Computed values

HfNbRu2 [P4/mmm] by r2SCAN meta-GGA => magnitude of the Ru spin magnetic moment with spin-orbit coupling 0.15 μB, total spin moment M_spin with spin–orbit coupling (SOC) 0.26 μB per formula unit